cubic SrZrO3 (Pm-3m) was studied in MACE-MPA-0 (machine-learned potential), where its unit-cell volume (Z = 1) equals 73.90 Å³ and its volume per atom equals 14.78 Å³.

V3WN4 (P-6m2) was studied in r²SCAN, where its unit-cell volume (Z = 1) equals 71.52 Å³.